Calculated properties

Formula & Symmetry & Method & Result \\
\hline
niobium mononitride & Pm-3m & r²SCAN & unit cell volume (6 atoms) 76.39 Å³; volume per atom 12.73 Å³ \\
Ga2Ge2O7 & P21/c & r²SCAN+D3(BJ)-ATM & cell volume V (22 atoms) 260.7 Å³; volume per atom 11.85 Å³ \\
Bi2GeSTe3 & R3m & rev-vdW-DF2 & unit-cell volume (hexagonal axes) 667.2 Å³; number of atoms in the cell 21; volume per atom 31.77 Å³ \\
La4Mn3NiSi4 & Pmm2 & MACE-MPA-0 (machine-learned potential) & unit cell volume 249.4 Å³; number of formula units Z 1 \\
Ge2Nb2Ti & P4/mbm & PBEsol & unit cell volume (Z = 2) 160.8 Å³ \\
SCl4 & I-43m & r²SCAN+D4 & unit cell volume 1047 Å³; number of formula units Z 8; volume per atom 26.17 Å³ \\
HfO6Pb2Sn & P4mm & PBEsol & unit cell volume (10 atoms) 138.5 Å³; volume per atom 13.85 Å³ \\
zirconium orthosilicate & P2 & MACE-MPA-0 (machine-learned potential) & volume of the unit cell 348.6 Å³; number of atoms in the cell 18 \\
C2GePb2Sn & I-4m2 & PBEsol & unit cell volume 259.6 Å³; number of formula units Z 2 \\
LiSiS & P-3m1 & r²SCAN+rVV10 & cell volume 110.9 Å³; number of atoms in the cell 6; volume per atom 18.48 Å³ \\
SiB31P32 & P-43m & r²SCAN+rVV10 & unit cell volume 755.2 Å³; number of atoms in the cell 64 \\
Ni3Sb4Th3 & I-43d & HSE06+D3 & cell volume V (Z = 4) 835.2 Å³ \\